Simulation summary

According to DFT-r2SCAN, a neutral In vacancy (11-fold site) in HfCoIn5 [P4/mmm] (28-atom cell) has a density of states within about 0.4 eV of the Fermi level of 0.420 states/eV per atom. According to Meep, on r2SCAN with the gap of HSE06, orthorhombic perovskite TcSrO3 [Pnma, no. 62] has a wire-grid extinction ratio at 365 nm of 27.2 dB and a wire-grid transmittance at 365 nm of 65 %. At the DFT-r2SCAN level, trigonal Mo2PmRbO8 [P-3m1, no. 164] shows an electron density of states mass of 2.8 m_e, an effective density of conduction states at 300 K of 1.2e+20 per cm³, a distance to the next conduction band of 0.00 eV, a hole mass of 4.7 m_e, a hole density of states mass of 11 m_e and an effective density of valence states at 300 K of 9.7e+20 per cm³. At the DFT-r2SCAN level, tetragonal Al2Zr5Sb [I4/mcm, no. 140] shows a net magnetic moment of 0.00 μB/atom. At the r2SCAN with HSE06 band edges level, a lithium-on-magnesium substitution (LiMg) in tetragonal BeMgSi2P4 [I-4, no. 82] (defect formation energy minimized over growth conditions) (remark: further charges may be stable) shows a formation energy with Fermi level in mid gap of 0.66 eV. According to r2SCAN+U, monoclinic Ce4CI2BrCl2 [C2/m, no. 12] has a net magnetic moment of 0.00 μB/atom. According to DFT-r2SCAN, monoclinic KOH [P21/c, no. 14] has a quadrupole coupling size (O) of 7.49 MHz, a highest NQR line (O) of 2.25 MHz, a field gradient Vzz (H) of 3.90 ×10²¹ V/m², a field gradient's asymmetry (H) of 0.00, a quadrupole coupling size (H) of 0.270 MHz and a highest NQR line (H) of 0.202 MHz. At the DFT-r2SCAN level, monoclinic Pd3YAs2 [C2/m, no. 12] shows a resistivity times mean free path along worst axis of 38.6 ×10⁻¹⁶ Ω m². At the DFT-r2SCAN level, FeCo3Ga2 [P-3m1] shows a field gradient Vzz (Fe) of -0.14 ×10²¹ V/m² and a field gradient's asymmetry (Fe) of 0.00. At the r2SCAN+rVV10 level, monoclinic ScAl3N4(010) [wurtzite (11-20)] on top of trigonal SiO2(10-10) shows a shortest distance across of 1.69 Å. At the DFT-PBEsol level, tetragonal BaCsP [P4/nmm, no. 129] shows a formation energy of -0.69 eV/atom. At the r2SCAN shifted to the HSE06 gap+SOC level, rhombohedral PbMgC2O6 [R-3, no. 148] shows a refractive index at 589 nm (across c) of 1.94 and a refractive index at 589 nm (along c) of 1.74. At the r2SCAN+rVV10 level, P4/nmm HfSiS(001) on C2/m Al2O3(100) shows a shortest distance across of 3.09 Å and an interface dipole of -0.05 eV. At the DFT-r2SCAN level, hexagonal AuCaAs [P63/mmc, no. 194] shows a rms displacement along one axis at 0 K (Ca) of 0.056 Å, a rms displacement along one axis at 0 K (Au) of 0.038 Å and a rms displacement along one axis at 0 K (As) of 0.046 Å. At the DFT-r2SCAN level, hexagonal Zn3Cu2Ca [P6/mmm, no. 191] shows a width of hyperbolic range of 0.00 eV and a mean interband ε2 from 800 to 2500 nm of 35. At the DFT-r2SCAN level, the (231) face of tetragonal W4Si [I4/m, no. 87] shows a surface energy of 3.06 J/m2. According to r2SCAN+rVV10, cubic NdS(100) on top of monoclinic La2SiO5(010) (remark: this method failed a lab check: work of separation) has a work of separation of 0.79 J/m². At the DFT-r2SCAN level, tetragonal GaCoSc2Se [P4/nmm, no. 129] shows a states at the Fermi level of 0.45 per eV per atom. At the DFT-r2SCAN level, tetragonal Cd3SiO5 [P4/nmm, no. 129] (remark: no self-trapped carrier was found) shows an electron self-trapping energy of 0.00 eV. According to r2SCAN+SOC, holes in monoclinic ZnSiP [C2/m, no. 12] (remark: The undoped crystal's own electrons and holes change the coefficient by 10 μV/K or more up to 10¹⁹ per cm³ at 300 K, up to 10²⁰ at 600 K and up to 10²⁰ at 900 K, and the second set's often at heavier doping and lower temperature too. Those values, of which some even have their sign reversed, hang on the overlap, and on giving electrons and holes the same relaxation time. r2SCAN can close a real gap. HSE06 gives these bands a gap of 0.37 eV) has a highest power factor over relaxation time (with a coefficient of at least 100 microvolt per K, 300 K) of 3.1 ×10¹⁰ W/(m K² s), a highest power factor over relaxation time (with a coefficient of at least 100 microvolt per K, 600 K) of 9.7 ×10¹⁰ W/(m K² s) and a highest power factor over relaxation time (with a coefficient of at least 100 microvolt per K, 900 K) of 25 ×10¹⁰ W/(m K² s). At the r2SCAN+U level, monoclinic V2Mg3Si4O14 [C2/c, no. 15] shows a mean electron effective mass of 34.00 m_e. At the MS-PBEl level, tetragonal Ga3RuMn2 [P4/mmm, no. 123] (remark: doubtful: it includes the strain energy of another functional's geometry) shows a formation energy of -0.23 eV/atom. At the DFT-HSE06 level, monoclinic C7H16B9N [Cc, no. 9] shows a calculated least direct gap of 3.45 eV and a calculated band gap with spin-orbit coupling of 3.45 eV. According to r2SCAN+rVV10, orthorhombic BiSnK2 [Pbcm, no. 57] has a plasma frequency of 2.17 eV, a rms Fermi velocity of 5.90 ×10⁵ m/s, a resistivity times mean free path of 82.1 ×10⁻¹⁶ Ω m², a lowest plasma frequency of 0.59 eV, a highest plasma frequency of 3.65 eV and a resistivity times mean free path along best axis of 32.9 ×10⁻¹⁶ Ω m². At the r2SCAN+U+rVV10 level, rhombohedral MnHgAg2Cl6 [R3, no. 146] shows an energy above hull of 43 meV/atom, a density of 4.93 g/cm³ and a formation energy with spin-orbit coupling of -0.922 eV/atom. At the r2SCAN+rVV10 with HSE06 band edges level, In on Cd's site in Cd4Te3Se [P-43m] (in the growth that favours it most) shows a formation energy with Fermi level in mid gap of -0.13 eV. According to DFT-r2SCAN, ScNi2Sb2 [P4/nmm] has a field gradient Vzz (Sc) of 1.27 ×10²¹ V/m², a field gradient's asymmetry (Sc) of 0.00, a quadrupole coupling size (Sc) of 6.75 MHz and a highest NQR line (Sc) of 1.45 MHz. According to PBEsol+D3(BJ), Na2CdCl4 [Cmmm] (on the lattice of Na2CdBr4) has a lowest optical phonon at the zone centre (negative if imaginary) of 58.76 cm⁻¹, a mean electronic relative permittivity of 2.673 and a long-wavelength refractive index (mean over directions) of 1.635. At the DFT-r2SCAN level, Hf3Ni7As4 [C2/m] shows a resistivity times mean free path along worst axis of 34.5 ×10⁻¹⁶ Ω m². In the lab, HgS (P3221) shows a band gap of 2.1 eV (cinnabar (alpha), direct). At the DFT-HSE06 level, cinnabar (HgS) [P3221] shows a calculated band gap of 2.21 eV. At the DFT-r2SCAN level, monoclinic Ti8C4O3 [C2/m, no. 12] shows an absorption of a small sphere in water (400 to 700 nm) of 22 μm²/μm³ and an absorption of a small sphere in water (700 to 1350 nm) of 5.4 μm²/μm³. According to AM05, NaLiBe2As2 [P-3m1] has a lowest optical phonon at the zone centre (negative if imaginary) of 74.85 cm⁻¹, a mean electronic relative permittivity of 9.629 and a long-wavelength refractive index (mean over directions) of 3.103.